{"formula": "Cu4ZnCdO8", "sg": "F-43m", "xc": "SevenNet-l3i5 (machine-learned potential)", "bulk modulus [GPa]": 141}
{"formula": "YNiZn", "sg": "Pnma", "xc": "r2SCAN", "mean Bader basin volume V_Bader of Y [Å3]": 15.6, "mean Bader basin volume V_Bader of Ni [Å3]": 19.5, "mean Bader basin volume V_Bader of Zn [Å3]": 17.6}
{"formula": "beta-vanadyl phosphate", "case": "at 300 kelvin", "xc": "r2SCAN", "κ-weighted median phonon group velocity for transport along the most conductive direction [km/s]": 2.8, "κ-weighted median phonon lifetime for transport along the most conductive direction [ps]": 5.2}
{"formula": "Zr2Te", "sg": "C2/m", "xc": "r2SCAN", "volume per atom [Å³/atom]": 23}
{"formula": "UOF4", "sg": "R3m", "case": "(11-20) surface, ending in 2 F over F and, on the other side, ending in F over UOF2", "xc": "r2SCAN", "averaged surface energy E_surf [J/m²]": 0.17, "filled surface-state level above Ev [eV]": 0.70, "mean direction-averaged surface stress (tensile positive) [N/m]": 0.0}
{"formula": "MoVN2", "sg": "P-6", "xc": "PET-MAD-S 1.6 (machine-learned potential)", "bulk modulus [GPa]": 287}
{"formula": "Ra2Cu(PO4)2", "sg": "C2/m", "xc": "r2SCAN+U", "E_hull [meV/atom]": 0.0, "volumetric mass density [g/cc]": 5.30, "DFT+SOC formation energy [eV per atom]": -2.723}
{"formula": "Na3UNp2N6", "sg": "C2/m", "xc": "r2SCAN", "ΔHf [eV per atom]": -1.2}
{"formula": "Cu2ZnSiTe2S2", "sg": "C2", "case": "(110) surface plane, top layer a half-occupied layer of Zn, then S, from the bulk band edges", "xc": "HSE06", "surface EA [eV]": 4.1}
{"formula": "CaYTeSe", "sg": "R3m", "xc": "r2SCAN+rVV10", "occupation n_4d per Y atom": 2.2, "occupation n_5s per Te atom": 1.7, "band center ε_5s − EF of occupied Te states [eV]": -12.59, "occupation n_5p per Te atom": 4.9, "band center ε_5p − EF of occupied Te states [eV]": -4.16, "occupation n_4p per Se atom": 5.0}
{"formula": "HgCdS2", "sg": "R3m", "xc": "r2SCAN and r2SCAN+rVV10", "electronic dielectric constant": 7.61, "ε_ion": 7.01, "optical index n": 2.76, "refractive index anisotropy (Δn)": 0.076, "normal-incidence reflectance below the band gap": 0.219, "electronic contribution to the polarizability [Å³ per formula unit]": 16.6}
{"formula": "P6/mmm YSi2(10-10) on Fm-3m MgO(100)", "xc": "r2SCAN+rVV10", "shortest nearest-neighbour distance across the interface [Å]": 1.81, "potential step due to the interface dipole [eV]": 1.41}
{"formula": "SnWS2Se2", "sg": "P-6m2", "xc": "rVV10", "wavenumber of the lowest-lying optical phonon at the Brillouin zone centre (negative if imaginary) [1/cm]": -36.16}
{"formula": "PdCuAg", "sg": "Cmcm", "xc": "r2SCAN", "Cu–Cu nearest-neighbor distance [Å]": 2.40, "shortest Cu–Ag distance [Å]": 2.57, "shortest Pd–Cu distance [Å]": 2.67}
{"formula": "Ca3Cd2In", "sg": "Cmmm", "xc": "r2SCAN", "bulk resistivity times mean free path along the axis where the product is largest [×10⁻¹⁶ Ω m²]": 13.3}
{"formula": "TiSn2O6", "sg": "P4_2/mnm", "xc": "r2SCAN shifted to the HSE06 gap", "n(E ⊥ c) at 589 nm": 2.09, "refractive index along the c axis at 589 nm": 2.22}
{"formula": "V7Pt", "sg": "Im-3m", "xc": "r2SCAN", "volume per atom [Å³/atom]": 13}
{"formula": "FeCo4", "sg": "I4/m", "xc": "r2SCAN", "volumetric mass density [g/cc]": 8.70, "E_coh [eV per atom]": 4.78, "D(EF) [per eV per atom]": 0.72}
{"formula": "MnAg3", "sg": "Cmmm", "xc": "PBEsol", "smallest principal value of the phonon-limited resistivity tensor at 300 K [μΩ-cm]": 11.80, "absolute value of the average spin polarisation of the phonon-limited current [%]": 0.00, "maximum current spin polarization in any direction (electron–phonon scattering only) [%]": 0.00}
{"formula": "V5FeSi2", "sg": "P-4m2", "xc": "r2SCAN", "remark": "metallic, and in good metals electrons carry most of the heat", "Pugh's ratio B/G": 1.52, "longitudinal sound velocity [km/s]": 7.68, "shear wave velocity [km/s]": 4.55, "average sound velocity [km/s]": 5.04, "Debye temperature (ΘD) [K]": 650, "minimum lattice thermal conductivity κ_min [W/(m·K)]": 1.8}
{"formula": "Pd4InGaAl4", "sg": "C2/m", "case": "-3% uniaxial strain along [001]", "xc": "r2SCAN+SOC", "N(E) within ~0.2 eV of EF [states/eV per atom]": 0.236, "energy relative to the unstrained structure [meV/atom]": 7.536, "uniaxial stress (tension positive) [GPa]": -4.883}
{"formula": "BaLaCuS3", "sg": "Pnma", "xc": "Boltzmann equation in r2SCAN", "relative coherence contribution to the lattice thermal conductivity at 300 K (BTE, r2SCAN) [%]": 11.86, "κL,max/κL,min at 300 K (r2SCAN, BTE)": 1.33, "minimum over directions of the lattice thermal conductivity κl at 300 K from r2SCAN Boltzmann transport [W/(m·K)]": 1.68, "mean fractional phonon linewidth at T = 300 K from r²SCAN Boltzmann transport calculations [%]": 3.69, "r2SCAN BTE lattice thermal conductivity at 300 K, averaged over x, y and z [W/(m·K)]": 1.89}
{"formula": "Pt4Si", "sg": "P4/nmm", "xc": "r2SCAN", "elastic constant C11 [GPa]": 322, "elastic constant C12 [GPa]": 227, "elastic constant C13 [GPa]": 186, "elastic constant C33 [GPa]": 339, "elastic constant C44 [GPa]": 60.8, "elastic constant C66 [GPa]": 134}
{"formula": "K2NaGeOF5", "sg": "I4mm", "xc": "G0W0+BSE", "lowest direct exciton binding energy [eV]": 1.877, "lowest bright exciton energy [eV]": 5.409, "589 nm refractive index with excitonic contributions included": 1.479}